Calculated properties

crystal; space group; theory; result
orthorhombic Ag3Al5; Fmm2, No. 42; r2SCAN; unit cell volume (32 atoms) 524.7 Å³
rhombohedral Co3FeMn; R3m, No. 160; r2SCAN; "unit cell volume (hexagonal axes) 173.6 Å³; number of formula units Z 3; volume per atom 11.57 Å³"
macedonite (O3PbTi); -; PBEsol; "unit cell volume 62.93 Å³; number of atoms in the cell 5"
Pb2Si; Imma; PBEsol; "unit cell volume 382.7 Å³; number of atoms in the cell 12; volume per atom 31.89 Å³"
tetragonal CrNb2O6; P42/mnm, No. 136; r2SCAN+U; "unit cell volume 200.9 Å³; number of atoms in the cell 18"
rhombohedral LuN2Zr; R-3m, No. 166; r2SCAN; unit cell volume (hexagonal axes, Z = 3) 150.5 Å³
trigonal C2Si2SnTi; P3m1, No. 156; rev-vdW-DF2; "unit cell volume 172.2 Å³; number of atoms in the cell 12"
rhombohedral Al2GaInO6; R3, No. 146; r2SCAN; unit cell volume (hexagonal axes, 30 atoms) 292.7 Å³
orthorhombic Al2Cu3Y; Cmmm, No. 65; PET-OMat-S (machine-learned potential); "unit cell volume 191.1 Å³; number of atoms in the cell 12"
cubic In2YZr; Fm-3m, No. 225; SevenNet-l3i5 (machine-learned potential); "unit cell volume 390.3 Å³; number of formula units Z 4"
trigonal F6LiMoSn; P-31c, No. 163; r2SCAN+U; "unit cell volume 256.7 Å³; number of formula units Z 2; volume per atom 14.26 Å³"
rhombohedral As2BaRh; R-3m, No. 166; PBEsol; "unit cell volume (hexagonal axes) 263.8 Å³; number of formula units Z 3"
InAlN2; P3m1; PBEsol; "unit cell volume 154.5 Å³; number of atoms in the cell 12"
orthorhombic InNOZn; Pmc21, No. 26; r2SCAN; "unit cell volume 109.4 Å³; number of formula units Z 2"
monoclinic Re4Si7; Cm, No. 8; RPBE; "unit cell volume 619.5 Å³; number of formula units Z 4"
cubic O3SrTi; Pm-3m, No. 221; PBEsol; "unit cell volume (5 atoms) 58.79 Å³; volume per atom 11.76 Å³"
CuPt-ordered Ga0.5Al0.5As; R3m, No. 160; r2SCAN; "unit cell volume (hexagonal axes) 275.1 Å³; number of atoms in the cell 12"
monoclinic Cl4Gd4Os; C2/c, No. 15; r2SCAN+rVV10; "unit cell volume 964.1 Å³; number of atoms in the cell 36; volume per atom 26.78 Å³"
Ir5Ga4Sn; P4/mmm; r2SCAN; "unit cell volume 145.3 Å³; number of formula units Z 1"
NaCl-type SSn; -; rev-vdW-DF2; "unit cell volume 196.2 Å³; number of atoms in the cell 8; volume per atom 24.53 Å³"
triclinic O9V5; P-1, No. 2; r2SCAN; "unit cell volume 299.6 Å³; number of formula units Z 2; volume per atom 10.70 Å³"
TiTa3Zr2N6; R32; r2SCAN+SOC; "unit cell volume (hexagonal axes, Z = 3) 391.0 Å³; volume per atom 10.86 Å³"
BaGaBi; P3m1; r2SCAN; "unit cell volume 102.1 Å³; number of formula units Z 1"
tetragonal CdGa2Te4; P-421m, No. 113; r2SCAN; "unit cell volume (Z = 2) 456.1 Å³; volume per atom 32.58 Å³"